calcium indate (I4/mmm, no. 139)
functional: rev-vdW-DF2
mean electron mass: 0.19 electron masses

magnesium telluride (F-43m, no. 216)
functional: phonons at Γ and the response to a field (r2SCAN)
static permittivity, as AMSET was given it: 7.3
polar phonon's effective energy: 36 meV

MgAgSe2O6 (C2/m, no. 12), I_Se defect, 1 in 6
functional: HSE03
remark: doubtful: the cell isn't fully relaxed
density of states within about 0.4 eV of the Fermi level: 0.071 states/eV per atom

GeIrSe (P21, no. 4), I_Se defect, site 2a at 0.15 0.75 0.62
functional: r2SCAN with HSE06 band edges
remark: further charges may be stable
unpaired electrons (charge +1): 0.00
unpaired electrons (charge 0): 1